Calculated properties

Crystal & Symmetry & Functional & Remark & Unit-cell volume [Å³] & Number of atoms in the cell & Volume per atom [Å³] \\
\hline
KZnCoH6 & P312, trigonal & SevenNet-0+D3(BJ) (machine-learned potential) & doubtful & 88.53 & 9 & 9.837 \\